Simulation summary

We ran r2SCAN meta-GGA on Sr3RhTi2O9 (space group P4/mmm) and found that its Sr 4d projected DOS at the Fermi level (states/eV per Sr atom) is 0.019, its Rh 4d projected DOS at the Fermi level (states/eV per Rh atom) is 1.10, its Ti 3d projected DOS at the Fermi level (states/eV per Ti atom) is 0.003 and its O 2p projected DOS at the Fermi level (states/eV per O atom) is 0.092. We ran r2SCAN meta-GGA on BaAg6Ga2 (space group P4/mmm) and found that its Ba 5d projected DOS at the Fermi level (states/eV per Ba atom) is 0.62, its Ag 4d projected DOS at the Fermi level (states/eV per Ag atom) is 0.046, its Ga 4s projected DOS at the Fermi level (states/eV per Ga atom) is 0.061 and its Ga 4p projected DOS at the Fermi level (states/eV per Ga atom) is 0.67. We ran r2SCAN meta-GGA on tungsten diphosphide (space group C2/m) and found that its W 5d projected DOS at the Fermi level (states/eV per W atom) is 0.45 and its P 3p projected DOS at the Fermi level (states/eV per P atom) is 0.10. We ran r2SCAN meta-GGA on VFe3Al2 (space group Cmmm) and found that its V 3d projected DOS at the Fermi level (states/eV per V atom) is 0.31, its Fe 3d projected DOS at the Fermi level (states/eV per Fe atom) is 0.97 and its Al 3p projected DOS at the Fermi level (states/eV per Al atom) is 0.11. We ran r2SCAN meta-GGA on MgGa5 (space group P-62m) and found that its Ga 4s projected DOS at the Fermi level (states/eV per Ga atom) is 0.12 and its Ga 4p projected DOS at the Fermi level (states/eV per Ga atom) is 0.30. When CeEuB8 (space group Cmmm) is calculated with r2SCAN meta-GGA, the Ce 5d projected DOS at the Fermi level (states/eV per Ce atom) is 0.19, the Ce 4f projected DOS at the Fermi level (states/eV per Ce atom) is 1.47, the Eu 5d projected DOS at the Fermi level (states/eV per Eu atom) is 0.21, the Eu 4f projected DOS at the Fermi level (states/eV per Eu atom) is 0.57 and the B 2p projected DOS at the Fermi level (states/eV per B atom) is 0.068. When Ti9InGa2 (space group P4/mmm) is calculated with r2SCAN meta-GGA, the Ti 3d projected DOS at the Fermi level (states/eV per Ti atom) is 0.95, the In 5s projected DOS at the Fermi level (states/eV per In atom) is 0.011, the In 5p projected DOS at the Fermi level (states/eV per In atom) is 0.17, the Ga 4s projected DOS at the Fermi level (states/eV per Ga atom) is 0.011 and the Ga 4p projected DOS at the Fermi level (states/eV per Ga atom) is 0.17. We ran r2SCAN meta-GGA on Ba2PdPt4Ga3 (space group P-4m2) and found that its Ba 5d projected DOS at the Fermi level (states/eV per Ba atom) is 0.34, its Pd 4d projected DOS at the Fermi level (states/eV per Pd atom) is 0.33, its Pt 5d projected DOS at the Fermi level (states/eV per Pt atom) is 0.28, its Ga 4s projected DOS at the Fermi level (states/eV per Ga atom) is 0.073 and its Ga 4p projected DOS at the Fermi level (states/eV per Ga atom) is 0.42. When BiZrSi2O8 (space group I-4m2) is calculated with r2SCAN meta-GGA, the Bi 6s projected DOS at the Fermi level (states/eV per Bi atom) is 0.72, the Bi 6p projected DOS at the Fermi level (states/eV per Bi atom) is 0.014, the Zr 4d projected DOS at the Fermi level (states/eV per Zr atom) is 0.012, the Si 3p projected DOS at the Fermi level (states/eV per Si atom) is 0.015 and the O 2p projected DOS at the Fermi level (states/eV per O atom) is 0.20. When Sc2TiGa9 (space group P4/mmm) is calculated with r2SCAN meta-GGA, the Sc 3d projected DOS at the Fermi level (states/eV per Sc atom) is 0.45, the Ti 3d projected DOS at the Fermi level (states/eV per Ti atom) is 0.99, the Ga 4s projected DOS at the Fermi level (states/eV per Ga atom) is 0.11 and the Ga 4p projected DOS at the Fermi level (states/eV per Ga atom) is 0.19. We ran r2SCAN meta-GGA on UFeGa (space group P-62m) and found that its U 6d projected DOS at the Fermi level (states/eV per U atom) is 0.56, its U 5f projected DOS at the Fermi level (states/eV per U atom) is 1.73, its Fe 3d projected DOS at the Fermi level (states/eV per Fe atom) is 0.77, its Ga 4s projected DOS at the Fermi level (states/eV per Ga atom) is 0.027 and its Ga 4p projected DOS at the Fermi level (states/eV per Ga atom) is 0.29. We ran r2SCAN meta-GGA on Ta4Cu2N (space group Fd-3m) and found that its Ta 5d projected DOS at the Fermi level (states/eV per Ta atom) is 0.62, its Cu 3d projected DOS at the Fermi level (states/eV per Cu atom) is 0.12 and its N 2p projected DOS at the Fermi level (states/eV per N atom) is 0.087.